- triclinic Y₄Zr₃O₁₂ (space group P-1, triclinic), Al_Zr defect, Wyck. 1a, frac. coords. 0 0 0, most defect-favoring growth limit: r2SCAN with HSE06 band edges (remark: further charges may be stable) formation energy (charge +1, Fermi level at VBM) 1.12 eV, formation energy (charge 0, Fermi level at VBM) 2.36 eV, formation energy (charge -1, Fermi level at VBM) 3.63 eV
- orthorhombic BaAgScS₃ (space group Pnma, orthorhombic), V_S defect, 4c site at fractional coordinates (0.11, 0.25, 0.86), growth optimized for forming this defect: r2SCAN with HSE06 band edges (remark: further charges may be stable) formation energy (charge +2, Fermi level at VBM) 0.75 eV, formation energy (charge +1, Fermi level at VBM) 1.30 eV, formation energy (charge 0, Fermi level at VBM) 1.66 eV
- double perovskite Sr₂DyNbO₆, V_Dy defect, in the growth environment that most promotes this defect: r2SCAN with HSE06 band edges formation energy (charge +1, Fermi level at VBM) 2.86 eV, formation energy (charge 0, Fermi level at VBM) 4.47 eV, formation energy (charge -3, Fermi level at VBM) 8.88 eV
- rhombohedral Sb₂Te₂S (space group R-3m, rhombohedral), V_S defect, in the growth environment that most promotes this defect: r2SCAN+rVV10 with HSE06 band edges formation energy (charge +2, Fermi level at VBM) 0.46 eV, formation energy (charge +1, Fermi level at VBM) 0.91 eV, formation energy (charge 0, Fermi level at VBM) 1.37 eV
- trigonal YF₃ (space group P-3c1, trigonal), Fᵢ defect, in the growth environment that most promotes this defect: r2SCAN with HSE06 band edges formation energy (charge +1, Fermi level at VBM) 1.51 eV, formation energy (charge 0, Fermi level at VBM) 2.33 eV, formation energy (charge -1, Fermi level at VBM) 4.68 eV
- orthorhombic ZnBeTe₂ (space group Pmn2₁, orthorhombic), Al_Zn defect, in the growth environment that most promotes this defect: r2SCAN+rVV10 with HSE06 band edges formation energy (charge +1, Fermi level at VBM) -0.72 eV, formation energy (charge 0, Fermi level at VBM) 1.65 eV, formation energy (charge -1, Fermi level at VBM) 3.71 eV
- trigonal Na₁₄Cd₂O₉ (space group P-3, trigonal), Cdᵢ defect, in the growth environment that most promotes this defect: r2SCAN with HSE06 band edges (remark: further charges may be stable) formation energy (charge 0, Fermi level at VBM) 2.58 eV
- trigonal ordered Mg₀.₅Hg₀.₅S (space group P3m1, trigonal), Fe_Mg defect, in the growth environment that most promotes this defect: r2SCAN with HSE06 band edges formation energy (charge +1, Fermi level at VBM) -0.62 eV, formation energy (charge 0, Fermi level at VBM) 0.35 eV, formation energy (charge -1, Fermi level at VBM) 2.71 eV
- orthorhombic La₂SiO₄Se (space group Pbcm, orthorhombic), N_O defect, Wyckoff position 8e (0.45, 0.23, 0.62), at the chemical potential limit most favorable to the defect: r2SCAN with HSE06 band edges formation energy (charge -1, Fermi level at VBM) 1.73 eV
- thortveitite-type In2Si2O7, Er on In's site, in the growth that favours it most: r2SCAN with HSE06 band edges formation energy (charge 0, Fermi level at VBM) 0.09 eV
- zinc-blende GeSi (space group F-43m), C on Ge's site, in the growth that favours it most: r2SCAN with HSE06 band edges formation energy (charge 0, Fermi level at VBM) 2.56 eV, formation energy (charge -1, Fermi level at VBM) 3.75 eV, formation energy (charge -2, Fermi level at VBM) 5.36 eV
- stannite CuZn₂InS₄ (space group I-42m, tetragonal), Mn_Zn defect, in the growth environment that most promotes this defect: r2SCAN with HSE06 band edges formation energy (charge -1, Fermi level at VBM) 2.92 eV
- black P, Se_P defect, in the growth environment that most promotes this defect: r2SCAN+rVV10 with HSE06 band edges formation energy (charge +1, Fermi level at VBM) 1.24 eV, formation energy (charge 0, Fermi level at VBM) 1.36 eV, formation energy (charge -1, Fermi level at VBM) 1.85 eV
- 4H-SiC, Mo_C defect, 2b site at fractional coordinates 1/3, 2/3, 0.44, optimal growth conditions for forming this defect: r2SCAN with HSE06 band edges (remark: further charges may be stable) formation energy (charge +3, Fermi level at VBM) 5.00 eV, formation energy (charge +2, Fermi level at VBM) 5.56 eV, formation energy (charge +1, Fermi level at VBM) 6.87 eV, formation energy (charge 0, Fermi level at VBM) 8.68 eV, formation energy (charge -1, Fermi level at VBM) 11.71 eV, formation energy (charge -2, Fermi level at VBM) 15.20 eV
- alpha-AlF3 (space group R-3c), O on F's site, in the growth that favours it most: r2SCAN with HSE06 band edges formation energy (charge +1, Fermi level at VBM) -0.04 eV, formation energy (charge 0, Fermi level at VBM) 1.85 eV, formation energy (charge -1, Fermi level at VBM) 7.08 eV
- trigonal CsY(SeO₄)₂ (space group P-3m1, trigonal), F_O defect, Wyckoff position 2d (1/3, 2/3, 0.09), in equilibrium with the host's decomposition products: r2SCAN with HSE06 band edges (remark: The perfect crystal gains by a distortion that a defect or a carrier set off in another calculation, so it is probably unstable at 0 K, and these numbers are for the undistorted form) formation energy (charge +1, Fermi level at VBM) -1.16 eV, formation energy (charge 0, Fermi level at VBM) 1.11 eV, formation energy (charge -1, Fermi level at VBM) 4.59 eV
- alpha-GeTe (space group R3m), Er on Ge's site, in the growth that favours it most: r2SCAN+rVV10 with HSE06 band edges (remark: further charges may be stable) formation energy (charge +1, Fermi level at VBM) 0.72 eV, formation energy (charge 0, Fermi level at VBM) 1.44 eV
- trigonal BaMg₂P₂ (space group P-3m1, trigonal), S_P defect, in the growth environment that most promotes this defect: r2SCAN+rVV10 with HSE06 band edges formation energy (charge +1, Fermi level at VBM) -1.09 eV, formation energy (charge 0, Fermi level at VBM) 0.66 eV
- cubic K₄GeSe₄ (space group P-43n, cubic), Se_Ge defect, Wyck. 2a, frac. coords. 0 0 0, most defect-favoring growth limit: r2SCAN+rVV10 with HSE06 band edges (remark: further charges may be stable) formation energy (charge +1, Fermi level at VBM) 0.52 eV, formation energy (charge 0, Fermi level at VBM) 1.19 eV, formation energy (charge -1, Fermi level at VBM) 3.54 eV, formation energy (charge -2, Fermi level at VBM) 6.21 eV
- Ga7BN8 (space group Cm), interstitial N, in the growth that favours it most: r2SCAN with HSE06 band edges (remark: further charges may be stable) formation energy (charge +2, Fermi level at VBM) 1.84 eV, formation energy (charge +1, Fermi level at VBM) 2.85 eV, formation energy (charge 0, Fermi level at VBM) 4.00 eV, formation energy (charge -1, Fermi level at VBM) 6.45 eV, formation energy (charge -3, Fermi level at VBM) 12.76 eV
- tetragonal CuHg₂BS₄ (space group I-4, tetragonal), Hᵢ defect, in the growth environment that most promotes this defect: r2SCAN with HSE06 band edges formation energy (charge +1, Fermi level at VBM) 0.48 eV, formation energy (charge 0, Fermi level at VBM) 1.73 eV, formation energy (charge -1, Fermi level at VBM) 3.04 eV
- orthorhombic ordered Cd₀.₅Zn₀.₅O (space group Pna2₁, orthorhombic), F_O defect, Wyck. 4a, frac. coords. 0.06 0.61 0.36, most defect-favoring growth limit: r2SCAN with HSE06 band edges (remark: further charges may be stable; Its formation energy is below zero at every Fermi level, so either the crystal takes up this defect in bulk, or a competing phase that would limit it isn't listed) formation energy (charge +1, Fermi level at VBM) -1.66 eV
- LiVO2(TeO3) (space group P212121), N on O's site, site 4a at 0.18 0.68 0.08, in the growth that favours it most: r2SCAN with HSE06 band edges formation energy (charge -1, Fermi level at VBM) 5.25 eV
- As2O5 (space group P41212), S on O's site, site 8b at 0.02 0.76 0.67, in equilibrium with the phases into which the crystal would decompose: r2SCAN with HSE06 band edges formation energy (charge +1, Fermi level at VBM) 2.61 eV, formation energy (charge 0, Fermi level at VBM) 3.89 eV